DFT results

Crystal, Space group, Functional, Remark, Result
K2PtCl6-type Cs2TcCl6, -, r²SCAN+rVV10, -, isochoric heat capacity (50 K) 90.9 J/(mol K); isochoric heat capacity (100 K) 153.0 J/(mol K); isochoric heat capacity (200 K) 198.0 J/(mol K); isochoric heat capacity (298 K) 211.5 J/(mol K); isochoric heat capacity (600 K) 221.4 J/(mol K); isochoric heat capacity (1000 K) 223.2 J/(mol K)
monoclinic hafnium cobalt gold phosphide (Hf4CoAuP2), "Pm, #6", r2SCAN meta-GGA, -, energy above hull 89 meV/atom; cohesive energy 5.95 eV/atom; states at Fermi level 0.38 per eV per atom; unenhanced Sommerfeld coefficient 7.20 mJ/(mol K²); density 12.45 g/cm³; formation energy with spin-orbit coupling -0.917 eV/atom
FeV2S6, C2/m, PBEsol+DMFT, -, electronic heat capacity coefficient γ 8.892 mJ/(mol K²)
Sr2Hf7O16, R-3, r2SCAN meta-GGA, -, isochoric heat capacity (50 K) 78 J/(mol K); isochoric heat capacity (100 K) 208 J/(mol K); isochoric heat capacity (200 K) 388 J/(mol K); isochoric heat capacity (298 K) 482 J/(mol K); isochoric heat capacity (600 K) 580 J/(mol K); isochoric heat capacity (1000 K) 608 J/(mol K)
orthorhombic Y3Zn8 intermetallic, "Immm, #71", r2SCAN meta-GGA, -, energy above hull 23 meV/atom; cohesive energy 2.59 eV/atom; states at Fermi level 0.55 per eV per atom; unenhanced Sommerfeld coefficient 14.3 mJ/(mol K²); density 6.29 g/cm³
tetragonal Ni2RuPd intermetallic, "P4/mmm, #123", r2SCAN meta-GGA, -, energy above hull 109 meV/atom; cohesive energy 4.82 eV/atom; states at Fermi level 0.83 per eV per atom; unenhanced Sommerfeld coefficient 7.80 mJ/(mol K²); density 10.91 g/cm³
rhombohedral MnFe3Ni intermetallic, "R3m, #160", PBEsol+DMFT, -, electronic heat capacity coefficient γ 35.625 mJ/(mol K²)
melt-quenched amorphous Fe68B32, -, r2SCAN meta-GGA, a learned potential made the glass, vibrational entropy at 300 K 2.59 k_B per atom; zero-point energy 57.8 meV/atom